Computed values

* SrAs2 (space group P2_1/m): r²SCAN+rVV10 wavelength of the dip in reflectivity 510 nm, dip reflectance 34 %
* Rb2LiGaCl6 (space group P-3m1): r²SCAN+rVV10 electron eff. mass (ab plane) 0.58 m₀, m_e* along c 2.4 m₀